Simulation summary

## Rb4CuSi2O7 (P-1)
HLE16 results
calculated gap between filled and empty levels: 0.996 eV

## In4Ga2P3As3 (Pm), Si at the Ga position (Si_Ga) (next to 1 As and 3 P), substitution level 1/4
optB88-vdW results
calculated gap between filled and empty levels: 0.000 eV